When ScPO4(100) (I41/amd) covered by Sr2PdO3(101) (Immm) is calculated with r2SCAN+rVV10, the work of separation is 0.730 J/m², the shortest distance across is 1.93 Å and the interface dipole is -2.56 eV. When ThCl4(001) (I41/amd) covered by Fe(100) (Im-3m) is calculated with r2SCAN+rVV10 (remark: this method failed a lab check: work of separation), the work of separation is 0.542 J/m².